Simulation summary

CCoHfRu2 in P4/mmm, #123 by DFT (r2SCAN) -> ε″ (interband, 3 eV) 27, ε″ (interband, 5 eV) 13
Ni2In-type europium dihydride by DFT (r2SCAN) -> ε″ (interband, 0.5 eV) 2.2, ε″ (interband, 0.75 eV) 4.7, ε″ (interband, 1 eV) 6.7, ε″ (interband, 1.25 eV) 9.5, ε″ (interband, 1.5 eV) 8.6, ε″ (interband, 2 eV) 3.8
AlSc2Zn5 in Amm2, #38 by DFT (r2SCAN) -> ε″ (interband, 0.5 eV) 74, ε″ (interband, 0.75 eV) 43, ε″ (interband, 1 eV) 36, ε″ (interband, 1.25 eV) 36, ε″ (interband, 1.5 eV) 29, ε″ (interband, 2 eV) 17
Zr6FeAu2 in P-62m by DFT (r2SCAN) -> ε″ (interband, 0.5 eV) 95, ε″ (interband, 0.75 eV) 75, ε″ (interband, 1 eV) 42, ε″ (interband, 1.25 eV) 31, ε″ (interband, 1.5 eV) 25, ε″ (interband, 2 eV) 19
Ge2Pd in Pnnm, #58 by DFT (r2SCAN) -> ε″ (interband, 3 eV) 24, ε″ (interband, 5 eV) 8.0
Ag4Au5Pd4 in I4/m, #87 by DFT (r2SCAN) -> ε″ (interband, 0.5 eV) 101, ε″ (interband, 0.75 eV) 40, ε″ (interband, 1 eV) 28, ε″ (interband, 1.25 eV) 22, ε″ (interband, 1.5 eV) 19, ε″ (interband, 2 eV) 14
V3WMo in C2/m by DFT (r2SCAN) -> ε″ (interband, 3 eV) 21, ε″ (interband, 5 eV) 17
Ni2Pt3Zn in P4/mmm by DFT (r2SCAN) -> ε″ (interband, 0.5 eV) 88, ε″ (interband, 0.75 eV) 51, ε″ (interband, 1 eV) 35, ε″ (interband, 1.25 eV) 30, ε″ (interband, 1.5 eV) 26, ε″ (interband, 2 eV) 21
CaYGa4 in I-4m2 by DFT (r2SCAN) -> ε″ (interband, 3 eV) 13, ε″ (interband, 5 eV) 8.7
YMgNi in C2/m by DFT (r2SCAN) -> ε″ (interband, 0.5 eV) 73, ε″ (interband, 0.75 eV) 47, ε″ (interband, 1 eV) 35, ε″ (interband, 1.25 eV) 29, ε″ (interband, 1.5 eV) 23, ε″ (interband, 2 eV) 14
LiMgPtSn in F-43m, #216 by DFT (r2SCAN) -> ε″ (interband, 0.5 eV) 31, ε″ (interband, 0.75 eV) 11, ε″ (interband, 1 eV) 4.0, ε″ (interband, 1.25 eV) 2.2, ε″ (interband, 1.5 eV) 1.6, ε″ (interband, 2 eV) 0.95
Am3LaN4 in Cmmm, #65 by DFT (r2SCAN) -> ε″ (interband, 3 eV) 8.1, ε″ (interband, 5 eV) 3.4
La4P3Se in Cmmm, #65 by r2SCAN+rVV10 -> ε″ (interband, 3 eV) 6.3, ε″ (interband, 5 eV) 7.5
Ag3InMg2 in C2/c, #15 by DFT (r2SCAN) -> ε″ (interband, 0.5 eV) 148, ε″ (interband, 0.75 eV) 60, ε″ (interband, 1 eV) 43, ε″ (interband, 1.25 eV) 33, ε″ (interband, 1.5 eV) 29, ε″ (interband, 2 eV) 19
In12La4Ni in Im-3m, #229 by DFT (r2SCAN) -> ε″ (interband, 0.5 eV) 99, ε″ (interband, 0.75 eV) 69, ε″ (interband, 1 eV) 52, ε″ (interband, 1.25 eV) 37, ε″ (interband, 1.5 eV) 38, ε″ (interband, 2 eV) 25
La2Sb in I4/mmm, #139 by r2SCAN+rVV10 -> ε″ (interband, 0.5 eV) 41, ε″ (interband, 0.75 eV) 25, ε″ (interband, 1 eV) 22, ε″ (interband, 1.25 eV) 20, ε″ (interband, 1.5 eV) 15, ε″ (interband, 2 eV) 12
Y3Sn7 in Cmmm by DFT (r2SCAN) -> ε″ (interband, 0.5 eV) 125, ε″ (interband, 0.75 eV) 67, ε″ (interband, 1 eV) 52, ε″ (interband, 1.25 eV) 39, ε″ (interband, 1.5 eV) 31, ε″ (interband, 2 eV) 25
B2CCe in R-3m, #166 by DFT (r2SCAN) -> ε″ (interband, 3 eV) 8.7, ε″ (interband, 5 eV) 8.4
alpha-AlCe3 by DFT (r2SCAN) -> ε″ (interband, 0.5 eV) 95, ε″ (interband, 0.75 eV) 68, ε″ (interband, 1 eV) 53, ε″ (interband, 1.25 eV) 43, ε″ (interband, 1.5 eV) 34, ε″ (interband, 2 eV) 28
MgPdSc2 in P4/mmm, #123 by DFT (r2SCAN) -> ε″ (interband, 0.5 eV) 80, ε″ (interband, 0.75 eV) 39, ε″ (interband, 1 eV) 27, ε″ (interband, 1.25 eV) 23, ε″ (interband, 1.5 eV) 19, ε″ (interband, 2 eV) 13
CaPPt3 in P4/nmm, #129 by DFT (r2SCAN) -> ε″ (interband, 3 eV) 12, ε″ (interband, 5 eV) 5.6
CMg2NSc6 in Fm-3m, #225 by DFT (r2SCAN) -> ε″ (interband, 0.5 eV) 19, ε″ (interband, 0.75 eV) 17, ε″ (interband, 1 eV) 14, ε″ (interband, 1.25 eV) 11, ε″ (interband, 1.5 eV) 15, ε″ (interband, 2 eV) 16
Au2Mg3Sn in P4/mmm, #123 by DFT (r2SCAN) -> ε″ (interband, 0.5 eV) 91, ε″ (interband, 0.75 eV) 38, ε″ (interband, 1 eV) 26, ε″ (interband, 1.25 eV) 35, ε″ (interband, 1.5 eV) 25, ε″ (interband, 2 eV) 9.6
Ca2Mg17 in R-3m by DFT (r2SCAN) -> ε″ (interband, 0.5 eV) 118, ε″ (interband, 0.75 eV) 62, ε″ (interband, 1 eV) 56, ε″ (interband, 1.25 eV) 47, ε″ (interband, 1.5 eV) 31, ε″ (interband, 2 eV) 14
Sr2InBiP in P21/m by r2SCAN+rVV10 -> ε″ (interband, 0.5 eV) 4.5, ε″ (interband, 0.75 eV) 3.4, ε″ (interband, 1 eV) 3.9, ε″ (interband, 1.25 eV) 6.5, ε″ (interband, 1.5 eV) 9.4, ε″ (interband, 2 eV) 9.3
Ag3AlBa2Zn4 in P-4m2, #115 by DFT (r2SCAN) -> ε″ (interband, 0.5 eV) 96, ε″ (interband, 0.75 eV) 56, ε″ (interband, 1 eV) 41, ε″ (interband, 1.25 eV) 33, ε″ (interband, 1.5 eV) 26, ε″ (interband, 2 eV) 12
In4LaZn in P2_1/m, #11 by DFT (r2SCAN) -> ε″ (interband, 3 eV) 14, ε″ (interband, 5 eV) 4.3
Ge4LaY2 in Immm, #71 by DFT (r2SCAN) -> ε″ (interband, 3 eV) 15, ε″ (interband, 5 eV) 9.0
PtAg2Au9 in P4/mmm by DFT (r2SCAN) -> ε″ (interband, 0.5 eV) 65, ε″ (interband, 0.75 eV) 32, ε″ (interband, 1 eV) 13, ε″ (interband, 1.25 eV) 8.4, ε″ (interband, 1.5 eV) 7.9, ε″ (interband, 2 eV) 7.6
Fe4InY in F-43m, #216 by DFT (r2SCAN) -> ε″ (interband, 0.5 eV) 138, ε″ (interband, 0.75 eV) 81, ε″ (interband, 1 eV) 38, ε″ (interband, 1.25 eV) 17, ε″ (interband, 1.5 eV) 19, ε″ (interband, 2 eV) 23
IrMgY2 in P4/mmm, #123 by DFT (r2SCAN) -> ε″ (interband, 0.5 eV) 89, ε″ (interband, 0.75 eV) 38, ε″ (interband, 1 eV) 22, ε″ (interband, 1.25 eV) 14, ε″ (interband, 1.5 eV) 11, ε″ (interband, 2 eV) 14
BiCZr3 in Cmmm, #65 by DFT (r2SCAN) -> ε″ (interband, 0.5 eV) 52, ε″ (interband, 0.75 eV) 31, ε″ (interband, 1 eV) 26, ε″ (interband, 1.25 eV) 24, ε″ (interband, 1.5 eV) 22, ε″ (interband, 2 eV) 16